DFT results

LDA gives Co3V (space group I4/mmm) (remark: another spin order may be lower) a magnetic moment of 1.13 μB per formula unit.